Computed values

## RhAcBa$_2$O$_6$ [C2/m]
r2SCAN results
volume per atom: 16.2 A^3/atom

## Ti(CO3)2 [P21/c]
r2SCAN results
volume per atom: 11.6 A^3/atom